crystal; space group; theory; remark; energy of formation [eV/atom]
ScGeSe₃; R-3, rhombohedral; r2SCAN meta-GGA; -; -1.11
InSeH; Pm, monoclinic; PET-OMAD-S+D3(BJ) (machine-learned potential); doubtful: it relaxed to a cell whose proportions differ from the given one's by over 8%; -0.26